formula & symmetry & theory & result \\
\hline
LaBiSbO6 & P21/c & PET-MAD, harmonic, at constant volume, on a structure that the potential relaxed and DFT didn't & harmonic vibrational heat capacity at T = 298 K using a machine-learning force field (MLFF) 177.3 J/(mol K) \\
tetragonal Co1 Mo1 Ti2 & P4/mmm & r2SCAN & distance to the convex hull 46 meV/atom; E_coh 5.15 eV per atom; Fermi-level density of states 0.79 per eV per atom; γ_bare 7.44 mJ/(mol K²); density 7.17 g/cc \\